First-principles data

HfCr₂ [Fd3̄m, no. 227] was studied in PBEsol+DMFT at 600 K with a fixed double counting, where its magnetic-ion PDOS normalized to the total DOS at the poorer DMFT gap edge (0 when the gap is absent or determined by a wide band) equals 0.00 % and its electronic heat capacity coefficient by DMFT equals 5.01 mJ/(mol K²).

V₄MnFe₃ [P4̄m2, no. 115] was studied in r²SCAN+DMFT at 600 K with a fixed double counting, where its magnetic-ion PDOS normalized to the total DOS at the poorer DMFT gap edge (0 when the gap is absent or determined by a wide band) equals 0.00 % and its electronic heat capacity coefficient by DMFT equals 56 mJ/(mol K²).